DFT results

1. Ge3Se4 in C2/m: optB86b-vdW unit cell volume 321.9 Å³, number of formula units Z 2, volume per atom 22.99 Å³
2. LaNiGa11 in C2/m: r²SCAN unit cell volume 464.1 Å³, number of atoms in the cell 26, volume per atom 17.85 Å³